{"formula": "orthorhombic Ca8Si11", "sg": "Imm2", "xc": "r2SCAN", "mean Bader charge (Ca) [e]": 1.34, "mean Bader charge (Si) [e]": -0.98}
{"formula": "orthorhombic ZrPd2Au", "sg": "Pmmn", "xc": "r2SCAN", "mean Bader charge (Zr) [e]": 1.83, "mean Bader charge (Pd) [e]": -0.54, "mean Bader charge (Au) [e]": -0.75}